Within r2SCAN meta-GGA, triclinic ordered Hf0.75Zr0.25O2 (P-1, #2) is found to have a cohesive energy with spin-orbit coupling of 7.65 eV/atom. Within r2SCAN meta-GGA, Rb3LiPtO4 (C2/c) is found to have a cohesive energy with spin-orbit coupling of 3.63 eV/atom.